[PET-OMat-S (machine-learned potential)] BaMn₂Sn₂ in I4/mmm: lowest zone-centre optic mode frequency (negative when imaginary) = 22.27 cm⁻¹
[GW (G0W0 from r2SCAN)] willemite (zinc silicate): calculated energy band gap = 5.9 eV; vs lab value: band gap = 5.4 eV (willemite)
[DFT-LDA] InAl₂PAs₂ in P3m1: calculated lowest direct bandgap = 0.990 eV
[r2SCAN meta-GGA] Sr₂CoAsN in P4/mmm: strontium electric field gradient (Vzz) = 7.68 ×10²¹ V/m², (Vxx − Vyy)/Vzz at the Sr site = 0.76, Sr quadrupolar coupling constant CQ (absolute value) = 56.7 MHz, Sr NQR frequency ν_NQR (highest line) = 8.98 MHz, cobalt electric field gradient (Vzz) = -7.11 ×10²¹ V/m², (Vxx − Vyy)/Vzz at the Co site = 0.00
[a learned potential, on a structure that the potential relaxed and DFT didn't] BaSc₂Os in P4/nmm: MLIP-relaxed volume (no DFT relaxation) = 32.70 Å^3/atom, formation energy from a machine-learning potential on its own relaxed structure without DFT relaxation = -0.133 eV per atom, energy relative to competing phases from a machine-learning potential, on a geometry optimized with the potential but not with DFT = 152 meV per atom
[r2SCAN meta-GGA] SrIrGa₃ in Cmcm: R(450 nm) = 50 %, R(550 nm) = 58 %, R(633 nm) = 61 %, R(650 nm) = 60 %
[r2SCAN meta-GGA] Sr₂Au₆InAl in C2/m: occupation n_5d per Au atom = 9.7, gold 5d band centre (filled states only, Fermi level at zero) = -4.73 eV, occupation n_5s per In atom = 1.5, indium 5s band centre (filled states only, Fermi level at zero) = -5.94 eV, occupation n_5p per In atom = 2.7, indium 5p band centre (filled states only, Fermi level at zero) = -2.96 eV
[r2SCAN meta-GGA] Ni₃Ir₃Ga₂ in Pmmm: occupation n_4p per Ga atom = 2.4, gallium 4p band centre (filled states only, Fermi level at zero) = -4.87 eV
[HSE06 hybrid DFT] high-temperature barium metasilicate: calculated smallest direct gap = 6.50 eV, calculated band gap with SOC = 6.37 eV
[r2SCAN+rVV10] TlTaH₂Cl₈ in P-1: avg. Bader charge (Tl) = 0.82 e, avg. Bader charge (Ta) = 2.62 e, avg. Bader charge (H) = 0.37 e, avg. Bader charge (Cl) = -0.52 e
[r2SCAN+rVV10] film of TaS₂(0001) [P6₃/mmc] on CeO₂(111) [Fm-3m]: minimum distance across the interface d_min = 3.03 angstrom, interface dipole = 0.130 eV
[r2SCAN meta-GGA] molybdenum mononitride (MoN) in P6₃/mmc: 400–700 nm absorption cross section per volume of a sphere in water in the small-particle limit = 20 μm²/μm³, 700–1350 nm absorption cross section per volume of a sphere in water in the small-particle limit = 2.8 μm²/μm³